| formula | space group | system | theory | result |
|---|---|---|---|---|
| Be₄CdTe₅ | I-4m2 | at T = 300 K | r2SCAN+rVV10 | phonon frequency below which 50% of the heat is carried for a grain size of 100 nm 80 cm-1; phonon frequency below which 90% of the heat is carried for a grain size of 100 nm 124 cm-1 |
| Cu₂Pd₃ | R-3m | 8 GPa | DFT-PBEsol | DOS near EF (about ±0.2 eV) 0.876 states/eV per atom |